DFT results

PET-OMAD-S (machine-learned potential) predicts that CdZnTe₂ in P4̄m2 has a G_Hill of 18.05 GPa, a Hill-averaged Young's modulus of 47.43 GPa, an elastic stiffness coefficient c11 of 70.31 GPa, an elastic stiffness coefficient c12 of 20.18 GPa, an elastic stiffness coefficient c13 of 35.56 GPa and an elastic stiffness coefficient c33 of 59.36 GPa.
MACE-MPA-0 (machine-learned potential) gives GaSbSe₃ in Cc a G_Hill of 8.95 GPa, a Hill-averaged Young's modulus of 23.09 GPa, a frequency of the highest optical mode at Γ in the computed cell of 226.0 cm⁻¹, a Hill-averaged Poisson ratio of 0.290, a v_L (polycrystal) of 2.527 km s⁻¹ and a shear sound speed (polycrystalline) of 1.373 km s⁻¹.
GFN1-xTB (tight binding) gives Ag₃CuBr₄ in Pm3̄m a G_Hill of 11.42 GPa, a Hill-averaged Young's modulus of 32.16 GPa, a frequency of the highest optical mode at Γ in the computed cell of 142.1 cm⁻¹, a Hill-averaged Poisson ratio of 0.408, a v_L (polycrystal) of 3.462 km s⁻¹ and a shear sound speed (polycrystalline) of 1.365 km s⁻¹.
PBEsol gives YTlS₂ in R3̄m a G_Hill of 29.40 GPa, a Hill-averaged Young's modulus of 74.11 GPa, an elastic stiffness coefficient c11 of 92.39 GPa, an elastic stiffness coefficient c12 of 26.60 GPa and an elastic stiffness coefficient c13 of 33.90 GPa.
PBEsol gives 2H-aluminium nitride (uniaxial strain ε = -0.75% along [112̄0]) a G_Hill of 119.6 GPa, a Hill-averaged Young's modulus of 300.3 GPa, a strain-induced change in total energy of 0.604 meV/atom, a uniaxial stress (tension positive) of -2.419 GPa and a Hill-averaged Poisson ratio of 0.256. In the lab, unstrained AlN (P63mc) shows a shear modulus of 137 GPa (ceramic, 298 K), a Young's modulus of 345 GPa (298 K) and a Poisson's ratio of 0.25 (ceramic, 298 K).
PET-OMAD-S (machine-learned potential) gives layered RhLiO₂ in R3̄m a G_Hill of 48.45 GPa, a Hill-averaged Young's modulus of 128.2 GPa, an elastic stiffness coefficient c11 of 244.7 GPa, an elastic stiffness coefficient c12 of 116.2 GPa, an elastic stiffness coefficient c13 of 71.32 GPa and an elastic stiffness coefficient c33 of 141.9 GPa.
PET-OMAD-S (machine-learned potential) gives AlAg in P3̄m1 a G_Hill of 19.38 GPa, a Hill-averaged Young's modulus of 54.58 GPa, an elastic stiffness coefficient c11 of 133.5 GPa, an elastic stiffness coefficient c12 of 79.76 GPa, an elastic stiffness coefficient c13 of 77.87 GPa and an elastic stiffness coefficient c33 of 157.8 GPa.
PBEsol gives Sr₂NH (strontium nitride hydride) in R3̄m a G_Hill of 31.59 GPa, a Hill-averaged Young's modulus of 76.59 GPa, an elastic stiffness coefficient c11 of 108.2 GPa, an elastic stiffness coefficient c12 of 26.58 GPa and an elastic stiffness coefficient c13 of 20.07 GPa.
PET-OMat-S (machine-learned potential) predicts that Nb₂TaHf₂CN₄ in Cm has a G_Hill of 120.2 GPa, a Hill-averaged Young's modulus of 313.0 GPa, a frequency of the highest optical mode at Γ in the computed cell of 636.7 cm⁻¹, a Hill-averaged Poisson ratio of 0.302, a v_L (polycrystal) of 6.070 km s⁻¹ and a shear sound speed (polycrystalline) of 3.235 km s⁻¹.
MACE-MPA-0 (machine-learned potential) gives SnMg₂GeO₆ in R3 a G_Hill of 96.74 GPa, a Hill-averaged Young's modulus of 244.8 GPa, an elastic stiffness coefficient c11 of 313.7 GPa, an elastic stiffness coefficient c12 of 116.5 GPa, an elastic stiffness coefficient c13 of 104.8 GPa and an elastic stiffness coefficient c33 of 286.5 GPa.
PBEsol gives InAl₂N₃ in P3̄m1 a G_Hill of 154.1 GPa, a Hill-averaged Young's modulus of 377.6 GPa, an elastic stiffness coefficient c11 of 460.4 GPa, an elastic stiffness coefficient c12 of 133.5 GPa and an elastic stiffness coefficient c13 of 85.50 GPa.
PBE+D3(BJ) predicts that GeSiC₂ in P6̄m2 has a G_Hill of 54.24 GPa, a Hill-averaged Young's modulus of 134.8 GPa, an elastic stiffness coefficient c11 of 476.0 GPa, an elastic stiffness coefficient c12 of 158.3 GPa and an elastic stiffness coefficient c13 of -0.01 GPa.